Computed values

1. Ti4MnBi2 (space group I4/mcm): r²SCAN cell volume V (28 atoms) 560.6 Å³
2. Zr3GeO8 (space group Pmmm): HSE06 cell volume V (12 atoms) 143.5 Å³
3. CsLi2I3 (space group Cmcm): r²SCAN+rVV10 cell volume V 901.9 Å³, number of atoms in the cell 24, volume per atom 37.58 Å³
4. Pt3Pb7 (space group Im-3m): EAM (force field) cell volume V 1138 Å³, number of atoms in the cell 40, volume per atom 28.45 Å³
5. Sr4Th3ZrN8 (space group R-3m): r²SCAN cell volume V (hexagonal axes) 832.3 Å³, number of formula units Z 3, volume per atom 17.34 Å³
6. ordered SrCd0.5Hg0.5 (space group Fm-3m): SCAN cell volume V (16 atoms) 502.2 Å³
7. Sc3GeSe2 (space group Immm): rSCAN cell volume V 246.8 Å³, number of atoms in the cell 12, volume per atom 20.57 Å³
8. monoclinic Cu2GeS3 (space group Cc): LAK cell volume V 463.4 Å³, number of formula units Z 4, volume per atom 19.31 Å³
9. In3GaS4 (space group I422): PET-MAD-S 1.6 (machine-learned potential) cell volume V (16 atoms) 391.2 Å³
10. TaMoS3Se (space group P3m1): PBE+D3(BJ) cell volume V 112.0 Å³, number of formula units Z 1
11. BaAu3GaS4 (space group P21/c): r²SCAN cell volume V (Z = 8) 1850 Å³
12. CrTiTe4 (space group C2/m): r²SCAN cell volume V (Z = 2) 334.8 Å³